Simulation summary

## Au₂In₂SnBi (space group Cm)
GGA-PBEsol results
cell volume (Z = 2): 298.1 Å³

## MgSc₃Ru₂ (space group P4/mmm)
r2SCAN meta-GGA results
unit cell volume: 113.4 Å³
number of atoms in the cell: 6

## CePt₄B (space group P6/mmm)
GGA-PBE results
unit cell volume: 200.3 Å³
number of formula units Z: 2

## MoPd₅ (space group P6̄2m)
OFR2 results
conventional cell volume (Z = 1): 87.57 Å³

## PrMn₂Ge₂C (space group P4/mmm)
GGA-PBE results
unit cell volume (6 atoms): 86.43 Å³

## alpha-Cs2CdI4 (space group P21/m)
r2SCAN meta-GGA results
volume of the unit cell (Z = 2): 708.6 Å³

## Ba₂La₂CuO₆ (space group I4/mmm)
PET-OMat-S (machine-learned potential) results
unit cell volume: 386.2 Å³
number of atoms in the cell: 22

## AgInGeS₄ (space group Pna2₁)
r2SCAN meta-GGA results
volume of the unit cell: 676.8 Å³
number of formula units Z: 4

## Ag5SbS4 (space group Cmc21)
rev-vdW-DF2 results
volume of the unit cell (40 atoms): 832.8 Å³

## LiMoP₂O₇ (space group C2)
r²SCAN+U results
cell volume V: 249.0 Å³
number of formula units Z: 2
volume per atom: 11.32 Å³

## KCdBiCl₆ (space group P312)
GGA-PBEsol results
unit cell volume: 279.8 Å³
number of formula units Z: 1

## CoPdGe2 (space group Pmn21)
PET-MAD-S 1.6 (machine-learned potential) results
unit-cell volume (8 atoms): 116.2 Å³

## Hg₂Mg₃S₂Te₃ (space group Imm2)
PET-MAD-S 1.6 (machine-learned potential) results
volume of the conventional unit cell: 595.6 Å³
number of formula units Z: 2

## La₂TiFeO₆ (space group P4/mmm)
MACE-MPA-0 (machine-learned potential) results
unit-cell volume (10 atoms): 123.6 Å³

## quaternary Heusler TiFeCoAl
r2SCAN meta-GGA results
unit-cell volume: 191.2 Å³
number of formula units Z: 4

## YZr₃N₄ (space group Pm3̄m)
OFR2 results
volume of the unit cell: 99.47 Å³
number of atoms in the cell: 8
volume per atom: 12.43 Å³

## Pb₂GaSbO₆ (space group P4/mmm)
GGA-PBEsol results
unit-cell volume (Z = 1): 125.3 Å³
volume per atom: 12.53 Å³

## SiGe (space group P3m1)
DFT-LDA results
unit-cell volume: 205.7 Å³
number of formula units Z: 5

## ScPt₂Pb (space group Fm3̄m)
HSE06 hybrid DFT results
volume of the unit cell: 297.0 Å³
number of formula units Z: 4

## Sr₂MnSbO₆ (space group I4/m)
r²SCAN+U results
unit cell volume (20 atoms): 249.8 Å³
volume per atom: 12.49 Å³

## Bi₄Te₅ (space group P3̄m1)
r²SCAN+rVV10 results
cell volume: 1892 Å³
number of atoms in the cell: 54

## W₉Zr (space group P6̄m2)
PET-MAD-S 1.6 (machine-learned potential) results
volume of the conventional unit cell: 167.7 Å³
number of formula units Z: 1
volume per atom: 16.77 Å³

## SnZn₇Se₄Te₄ (space group Pm)
r²SCAN+rVV10 results
volume of the unit cell: 354.8 Å³
number of formula units Z: 1

## InGa₆N₄Sb₃ (space group Cm)
PET-OMat-S (machine-learned potential) results
unit cell volume: 532.1 Å³
number of atoms in the cell: 28
volume per atom: 19.00 Å³